PBEsol gives Pb3Sn2BeTe6 (space group C2/m) a unit cell volume (24 atoms) of 721.3 Å³ and a volume per atom of 30.06 Å³.

r²SCAN predicts that Mg8NiIn5 (space group I-4) has a volume of the conventional unit cell (28 atoms) of 629.7 Å³.

r²SCAN predicts that LaIrSn3 (space group Pmn2_1) has a cell volume V of 257.1 Å³, a number of atoms in the cell of 10 and a volume per atom of 25.71 Å³.

PBEsol predicts that KVF2Cl2 (space group P4/mmm) has a conventional cell volume (6 atoms) of 118.5 Å³.

r²SCAN gives Al2WO5 (space group C2/m) a unit cell volume of 1049 Å³ and a number of atoms in the cell of 96.

r2SCAN+U predicts that Mn4NCl5 (space group I-4) has a conventional cell volume (20 atoms) of 515.4 Å³ and a volume per atom of 25.77 Å³.

PBEsol gives CaMg2Bi2 (space group P-3m1) a unit cell volume of 147.3 Å³ and a number of formula units Z of 1.

r²SCAN predicts that Ca3Ga2Ge4O14 (space group C2) has a volume of the conventional unit cell (46 atoms) of 564.4 Å³.